* BaMgSbH [P4/nmm]: TASK calculated energy gap 1.92 eV
* Fe2Co3, film, in (0001) orientation,, ~10 Å thick ({111} of the parent cubic lattice): r²SCAN (remark: not the ground state) density of states within about 0.2 eV of the Fermi energy 0.937 states/eV per atom, electron spin polarization in an energy window around E_F -72.15 %, maximum spin magnetic moment on a single atom 2.809 μ_B